Computed values

GGA-PBE gives tetragonal HgK2Se4Sn [I-42m, #121] a unit-cell volume of 485.9 Å³ and a number of formula units Z of 2.
PET-MAD-S 1.6 (machine-learned potential) predicts that NbMoN2 [Imm2] has a unit cell volume (Z = 2) of 83.48 Å³.
r2SCAN+rVV10 predicts that monoclinic Cl2CuK [C2/m, #12] has a conventional cell volume (8 atoms) of 213.5 Å³ and a volume per atom of 26.69 Å³.
PET-OMat-S (machine-learned potential) predicts that Ta2W4C3N3 [Cm] has a volume of the unit cell of 256.6 Å³ and a number of atoms in the cell of 24.
GGA-PBE gives Zr2Al [I4/mmm] a conventional cell volume (Z = 2) of 124.7 Å³.
PET-OMat-S (machine-learned potential) gives V3Cu2 [I4/mmm] a cell volume V (10 atoms) of 128.9 Å³ and a volume per atom of 12.89 Å³.
GGA-PBEsol predicts that triclinic Co3Rh2Ru [P-1, #2] has a unit cell volume of 72.29 Å³ and a number of formula units Z of 1.
r²SCAN predicts that La2NiZnSi2 [Pmm2] has a unit cell volume (6 atoms) of 129.6 Å³.